We ran r2SCAN with HSE06 band edges on AlCu on an amorphous Al₂O₃ substrate (remark: a learned potential made the glass; doubtful) and found that its hole barrier is 4.439 eV.
When the 193Ir Mössbauer spectrum of tetragonal IrFe₅Si₂ (P4̄m2) is calculated with DFT-r2SCAN, the isomer shift against Ir metal (Ir) is 0.23 mm/s.
We ran DFT-r2SCAN on AgAsO2 (C2) and found that its vibrational free energy (50 K) is 53 meV/atom, its vibrational free energy (100 K) is 49 meV/atom, its vibrational free energy (200 K) is 33 meV/atom, its vibrational free energy (600 K) is -109 meV/atom and its vibrational free energy (1000 K) is -319 meV/atom.
We ran DFT-r2SCAN on hexagonal SnNi₂Sb (P6̄m2) ((0001) in-plane biaxial strain of -1.2%) and found that its resistivity from phonons at 300 K (in the basal plane) is 7.326 μΩ cm, its resistivity from phonons at 300 K (along c) is 14.80 μΩ cm, its electron-phonon coupling constant λ is 0.295 and its electrons' mean free path at 300 K is 12.37 nm.